Calculated properties

compound	space group	theory	result
NaPt	P63/mmc	r2SCAN	volume of the unit cell (Z = 2) 96.00 Å³
2H-NbSe2	P63/mmc	rVV10	cell volume 138.3 Å³; number of formula units Z 2
orthorhombic YSI	Pmmn	r2SCAN+D3(BJ)	volume of the unit cell 205.4 Å³; number of atoms in the cell 6
hardystonite (Ca2ZnSi2O7)	-	BLYP	unit cell volume 323.5 Å³; number of formula units Z 2
hexagonal TaW3C4	P-6m2	r2SCAN	unit cell volume (8 atoms) 85.28 Å³
tetragonal BaMgSb2	P4/nmm	r2SCAN+rVV10	unit-cell volume 256.5 Å³; number of atoms in the cell 8
tetragonal SrPtAgGe2	I-4m2	HSE06	unit cell volume 206.0 Å³; number of atoms in the cell 10; volume per atom 20.60 Å³
Ga4SnSb2Te	I-4	HSE06	conventional cell volume (Z = 2) 472.3 Å³
cubic MgTiIrAl	F-43m	PET-OMat-S (machine-learned potential)	conventional cell volume 244.4 Å³; number of formula units Z 4
triclinic Pb4STe3	P-1	MACE-MPA-0 (machine-learned potential)	unit-cell volume 266.1 Å³; number of formula units Z 1
rhombohedral Zr2VB6	R-3m	PET-OMAD-S (machine-learned potential)	unit cell volume (hexagonal axes) 252.2 Å³; number of atoms in the cell 27; volume per atom 9.342 Å³
trigonal CdScIO6	P-31c	r2SCAN	cell volume V 229.9 Å³; number of atoms in the cell 18; volume per atom 12.77 Å³
orthorhombic ordered Sr0.5Ca0.5H2	Pmc21	BLYP+D3(BJ)	volume of the conventional unit cell 151.9 Å³; number of atoms in the cell 12
BaMgGa	P4/nmm	LAK	unit cell volume (6 atoms) 190.2 Å³
rhombohedral BaTiO3	R3m	PBE	volume of the unit cell (hexagonal axes, Z = 3) 203.1 Å³
tetragonal Y3O4Cl	P4/mmm	r2SCAN	conventional cell volume 134.2 Å³; number of atoms in the cell 8; volume per atom 16.78 Å³
alpha-Fe	-	RPBE	unit cell volume (2 atoms) 23.58 Å³
orthorhombic Ga4S4TeSe	Imm2	r2SCAN	cell volume 510.6 Å³; number of atoms in the cell 20
SnSi2O6	C222	r2SCAN	cell volume V (18 atoms) 291.0 Å³
LaOBr	P4/nmm	r2SCAN+D3	unit cell volume 127.7 Å³; number of formula units Z 2
CaEu2H6	P-62m	r2SCAN	unit cell volume 113.9 Å³; number of atoms in the cell 9
C49 HfSi2	Cmcm	r2SCAN	unit cell volume 194.6 Å³; number of formula units Z 4
monoclinic ZnC4H4Se4	C2	PBEsol	unit-cell volume 473.4 Å³; number of atoms in the cell 26
monoclinic Mg3Hf2TaN6	C2/m	PBEsol	volume of the unit cell (Z = 2) 259.1 Å³; volume per atom 10.80 Å³